{"compound": "AgSn2InTe4", "space_group": "Cmmm", "method": "DFT (PBEsol)", "unit-cell volume (16 atoms) [Å³]": 454.2}
{"compound": "SrW2O6", "space_group": "P4/mmm", "method": "DFT (r2SCAN)", "unit-cell volume (Z = 1) [Å³]": 117.6, "volume per atom [Å³]": 13.07}
{"compound": "Co4Ni4Ge3Si5", "space_group": "Pm", "method": "MACE-MPA-0 (machine-learned potential)", "unit-cell volume [Å³]": 198.9, "number of formula units Z": 1}
{"compound": "Si2Ge3C", "space_group": "Cm", "method": "GAM", "unit-cell volume (Z = 2) [Å³]": 217.8}